Simulation summary

* Sn3Co2Ti3 (P-62m, #189): DFT-r2SCAN principal component of the electric field gradient at the titanium site 4.00 ×10²¹ V/m², quadrupole asymmetry parameter for titanium 0.20, absolute value of the nuclear quadrupole coupling constant of titanium 23.9 MHz, highest nuclear quadrupole resonance frequency of titanium 5.10 MHz, principal component of the electric field gradient at the cobalt site 1.88 ×10²¹ V/m², quadrupole asymmetry parameter for cobalt 0.00
* SrLa3Co2Ti2O12 (C222): r2SCAN+U principal component of the electric field gradient at the strontium site 6.75 ×10²¹ V/m², quadrupole asymmetry parameter for strontium 0.25, absolute value of the nuclear quadrupole coupling constant of strontium 49.8 MHz, highest nuclear quadrupole resonance frequency of strontium 8.25 MHz, principal component of the electric field gradient at the cobalt site -11.3 ×10²¹ V/m², quadrupole asymmetry parameter for cobalt 0.91
* monoclinic NbTbO4: DFT-r2SCAN principal component of the electric field gradient at the niobium site -10.0 ×10²¹ V/m², quadrupole asymmetry parameter for niobium 0.46, absolute value of the nuclear quadrupole coupling constant of niobium 77.6 MHz, highest nuclear quadrupole resonance frequency of niobium 12.7 MHz
* La2Rh5SnB2 (P4/mbm): DFT-r2SCAN principal component of the electric field gradient at the boron site -0.44 ×10²¹ V/m², quadrupole asymmetry parameter for boron 0.84, absolute value of the nuclear quadrupole coupling constant of boron 0.428 MHz, highest nuclear quadrupole resonance frequency of boron 0.238 MHz
* TiY3Li3Te8 (R-3m, #166): r2SCAN+rVV10 principal component of the electric field gradient at the titanium site -1.00 ×10²¹ V/m², quadrupole asymmetry parameter for titanium 0.00, absolute value of the nuclear quadrupole coupling constant of titanium 6.00 MHz, highest nuclear quadrupole resonance frequency of titanium 1.29 MHz
* CuAuTe2Se2 (P2/c): DFT-r2SCAN principal component of the electric field gradient at the copper site -1.25 ×10²¹ V/m², quadrupole asymmetry parameter for copper 0.58, absolute value of the nuclear quadrupole coupling constant of copper 6.67 MHz, highest nuclear quadrupole resonance frequency of copper 3.52 MHz, principal component of the electric field gradient at the tellurium site 60.1 ×10²¹ V/m², quadrupole asymmetry parameter for tellurium 0.93
* ZrPtCu4 (F-43m): DFT-r2SCAN principal component of the electric field gradient at the zirconium site 0.00 ×10²¹ V/m², principal component of the electric field gradient at the platinum site 0.00 ×10²¹ V/m², principal component of the electric field gradient at the copper site -2.15 ×10²¹ V/m², quadrupole asymmetry parameter for copper 0.00, absolute value of the nuclear quadrupole coupling constant of copper 11.4 MHz, highest nuclear quadrupole resonance frequency of copper 5.71 MHz
* Li2MgPdF6 (P1): DFT-r2SCAN principal component of the electric field gradient at the magnesium site -1.73 ×10²¹ V/m², quadrupole asymmetry parameter for magnesium 0.37, absolute value of the nuclear quadrupole coupling constant of magnesium 8.31 MHz, highest nuclear quadrupole resonance frequency of magnesium 2.43 MHz
* Pt2ThLu (Amm2, #38): DFT-r2SCAN principal component of the electric field gradient at the lutetium site -2.79 ×10²¹ V/m², quadrupole asymmetry parameter for lutetium 0.85, absolute value of the nuclear quadrupole coupling constant of lutetium 235 MHz, highest nuclear quadrupole resonance frequency of lutetium 46.6 MHz, principal component of the electric field gradient at the thorium site -5.16 ×10²¹ V/m²
* AlLa2CaN (P4/mmm, #123): r2SCAN+rVV10 principal component of the electric field gradient at the nitrogen site 1.85 ×10²¹ V/m², quadrupole asymmetry parameter for nitrogen 0.00, absolute value of the nuclear quadrupole coupling constant of nitrogen 0.916 MHz, highest nuclear quadrupole resonance frequency of nitrogen 0.687 MHz
* ScCdRbSe3 (P2_1/m, #11): r2SCAN+rVV10 principal component of the electric field gradient at the rubidium site -1.61 ×10²¹ V/m², quadrupole asymmetry parameter for rubidium 0.57, absolute value of the nuclear quadrupole coupling constant of rubidium 5.20 MHz, highest nuclear quadrupole resonance frequency of rubidium 2.74 MHz, principal component of the electric field gradient at the cadmium site -4.97 ×10²¹ V/m², quadrupole asymmetry parameter for cadmium 0.47
* CoBr2 (P-3m1, #164): r2SCAN+U+rVV10 principal component of the electric field gradient at the cobalt site 8.63 ×10²¹ V/m², quadrupole asymmetry parameter for cobalt 0.00, absolute value of the nuclear quadrupole coupling constant of cobalt 87.6 MHz, highest nuclear quadrupole resonance frequency of cobalt 18.8 MHz, principal component of the electric field gradient at the bromine site -3.75 ×10²¹ V/m², quadrupole asymmetry parameter for bromine 0.00
* RbSrPu2I8 (P2/m): r2SCAN+U principal component of the electric field gradient at the rubidium site 1.11 ×10²¹ V/m², quadrupole asymmetry parameter for rubidium 0.03, absolute value of the nuclear quadrupole coupling constant of rubidium 3.58 MHz, highest nuclear quadrupole resonance frequency of rubidium 1.79 MHz, principal component of the electric field gradient at the strontium site 3.66 ×10²¹ V/m², quadrupole asymmetry parameter for strontium 0.71
* ScLa2Na3Te6 (C2/m, #12): r2SCAN+rVV10 principal component of the electric field gradient at the lanthanum site 1.91 ×10²¹ V/m², quadrupole asymmetry parameter for lanthanum 0.15, absolute value of the nuclear quadrupole coupling constant of lanthanum 9.49 MHz, highest nuclear quadrupole resonance frequency of lanthanum 2.03 MHz, principal component of the electric field gradient at the scandium site -0.48 ×10²¹ V/m², quadrupole asymmetry parameter for scandium 0.41
* FeTlCsBr4 (P2_1/m, #11): r2SCAN+U+rVV10 principal component of the electric field gradient at the iron site 19.6 ×10²¹ V/m², quadrupole asymmetry parameter for iron 0.00
* TiSnP2O8 (P2_1/m, #11): DFT-r2SCAN principal component of the electric field gradient at the titanium site 7.26 ×10²¹ V/m², quadrupole asymmetry parameter for titanium 0.63, absolute value of the nuclear quadrupole coupling constant of titanium 43.4 MHz, highest nuclear quadrupole resonance frequency of titanium 8.90 MHz, principal component of the electric field gradient at the tin site -22.4 ×10²¹ V/m², quadrupole asymmetry parameter for tin 0.19
* YSc3Zn8 (P3m1): DFT-r2SCAN principal component of the electric field gradient at the yttrium site 0.53 ×10²¹ V/m², quadrupole asymmetry parameter for yttrium 0.00
* Ga2Pt2Ca (I4/mmm, #139): DFT-r2SCAN principal component of the electric field gradient at the calcium site -1.50 ×10²¹ V/m², quadrupole asymmetry parameter for calcium 0.00, absolute value of the nuclear quadrupole coupling constant of calcium 1.48 MHz, highest nuclear quadrupole resonance frequency of calcium 0.318 MHz, principal component of the electric field gradient at the gallium site -1.64 ×10²¹ V/m², quadrupole asymmetry parameter for gallium 0.00
* SrCaSn (P63/mmc): DFT-r2SCAN principal component of the electric field gradient at the strontium site -0.41 ×10²¹ V/m², quadrupole asymmetry parameter for strontium 0.00, absolute value of the nuclear quadrupole coupling constant of strontium 3.01 MHz, highest nuclear quadrupole resonance frequency of strontium 0.501 MHz, principal component of the electric field gradient at the calcium site 2.55 ×10²¹ V/m², quadrupole asymmetry parameter for calcium 0.00
* Ir6MnSc5 (Immm, #71): DFT-r2SCAN principal component of the electric field gradient at the manganese site 0.16 ×10²¹ V/m², absolute value of the nuclear quadrupole coupling constant of manganese 1.30 MHz, highest nuclear quadrupole resonance frequency of manganese 0.376 MHz
* TaCe8S17 (C2/m, #12): DFT-r2SCAN principal component of the electric field gradient at the tantalum site -9.30 ×10²¹ V/m², quadrupole asymmetry parameter for tantalum 0.86, absolute value of the nuclear quadrupole coupling constant of tantalum 713 MHz, highest nuclear quadrupole resonance frequency of tantalum 141 MHz
* LiUO5B (P2_1/c, #14): DFT-r2SCAN principal component of the electric field gradient at the lithium site 0.066 ×10²¹ V/m², quadrupole asymmetry parameter for lithium 0.97, absolute value of the nuclear quadrupole coupling constant of lithium 0.063 MHz, highest nuclear quadrupole resonance frequency of lithium 0.036 MHz, principal component of the electric field gradient at the uranium site 95.1 ×10²¹ V/m², quadrupole asymmetry parameter for uranium 0.23
* Au2NiMo (P4mm, #99): DFT-r2SCAN principal component of the electric field gradient at the molybdenum site 2.02 ×10²¹ V/m², quadrupole asymmetry parameter for molybdenum 0.00, absolute value of the nuclear quadrupole coupling constant of molybdenum 1.07 MHz, highest nuclear quadrupole resonance frequency of molybdenum 0.322 MHz, principal component of the electric field gradient at the nickel site -1.37 ×10²¹ V/m², quadrupole asymmetry parameter for nickel 0.00
* ZnCoNaH6 (P312, #149): DFT-r2SCAN principal component of the electric field gradient at the sodium site -0.53 ×10²¹ V/m², quadrupole asymmetry parameter for sodium 0.00, absolute value of the nuclear quadrupole coupling constant of sodium 1.34 MHz, highest nuclear quadrupole resonance frequency of sodium 0.671 MHz, principal component of the electric field gradient at the cobalt site 2.35 ×10²¹ V/m², quadrupole asymmetry parameter for cobalt 0.00